{"formula": "NaAgIBr", "sg": "R3m", "xc": "rSCAN", "cell volume V (hexagonal axes, Z = 3) [Å³]": 339.6}
{"formula": "Pd6CdSb (palladium cadmium antimonide)", "sg": "P4/mmm", "xc": "DFT (PBEsol)", "cell volume V (Z = 1) [Å³]": 125.1, "volume per atom [Å³]": 15.64}
{"formula": "In2SnO4 (indium tin oxide)", "sg": "P-3", "xc": "r2SCAN+rVV10", "cell volume V (42 atoms) [Å³]": 599.3}
{"formula": "Sb2Se2Te", "sg": "R3m", "xc": "DFT-LDA", "cell volume V (hexagonal axes) [Å³]": 411.4, "number of atoms in the cell": 15, "volume per atom [Å³]": 27.43}
{"formula": "SnS", "sg": "P42/mmc", "xc": "PET-MAD-S 1.6 (machine-learned potential)", "cell volume V [Å³]": 105.4, "number of formula units Z": 2}
{"formula": "cubic magnesium germanide", "xc": "r2SCAN meta-GGA", "cell volume V [Å³]": 256.3, "number of formula units Z": 4}
{"formula": "aluminum antimonide", "sg": "F-43m", "xc": "PBE+D3(BJ)", "cell volume V (8 atoms) [Å³]": 231.8}
{"formula": "ScCu4Al6Si2", "sg": "Immm", "xc": "r2SCAN meta-GGA", "cell volume V [Å³]": 374.9, "number of formula units Z": 2}
{"formula": "Zr3Sn intermetallic", "sg": "Pm-3m", "xc": "r2SCAN meta-GGA", "cell volume V (Z = 1) [Å³]": 89.12}
{"formula": "Hf3ZrO8 (hafnium zirconium oxide)", "sg": "Pmm2", "xc": "MACE-MPA-0 (machine-learned potential)", "cell volume V (12 atoms) [Å³]": 136.8}
{"formula": "CuAgCdSnSe4", "sg": "I-4", "xc": "DFT (PBEsol)", "cell volume V (Z = 2) [Å³]": 408.4, "volume per atom [Å³]": 25.53}
{"formula": "Ba2IrAu intermetallic", "sg": "P-3m1", "xc": "r2SCAN meta-GGA", "cell volume V (Z = 1) [Å³]": 125.0}